Calculated properties

Calculations on an AlW(001) slab [Fd-3m, No. 227] (film thickness 10.9 Å) with PBEsol (remark: doubtful) yield an average DOS within approximately ±0.2 eV of the Fermi level of 0.570 states/eV per atom.

With mTASK, we obtain for BiPbTe3 [P-31m, No. 162] (lattice fixed to that of GeBiTe3) an average DOS within approximately ±0.2 eV of the Fermi level of 0.121 states/eV per atom.

With r2SCAN+SOC, we obtain for AlMoNb2 [Ama2, No. 40] an average DOS within approximately ±0.2 eV of the Fermi level of 1.184 states/eV per atom.

With r2SCAN, we obtain for AgLiPtSb [F-43m, No. 216] (lattice fixed to that of PtPdAgSb) an average DOS within approximately ±0.2 eV of the Fermi level of 0.281 states/eV per atom and an average Fermi velocity of 8.736 10⁵ m/s.

With MS1, we obtain for Ti2SiC [P4/mmm, No. 123] (-1% uniaxial strain parallel to [100]) an average DOS within approximately ±0.2 eV of the Fermi level of 0.151 states/eV per atom, an average Fermi velocity of 4.196 10⁵ m/s, an elastic strain energy of 1.137 meV/atom and an axial stress under uniaxial loading (tensile positive) of -2.470 GPa.

Calculations on the (110) surface of Ir8Ni [I4/mmm] (11.4 Å film) with LDA (VWN) yield an average DOS within approximately ±0.2 eV of the Fermi level of 1.269 states/eV per atom.

With r2SCAN+D3(BJ), we obtain for Zr3S3Se2Te [P3m1, No. 156] an average DOS within approximately ±0.2 eV of the Fermi level of 0.192 states/eV per atom.

Calculations on Pd2CoAgAs2 [P-4m2, No. 115] with TM yield an average DOS within approximately ±0.2 eV of the Fermi level of 0.549 states/eV per atom, a DOS spin polarization near EF of 11.90 % and a max. atomic spin moment ms of 1.344 μB.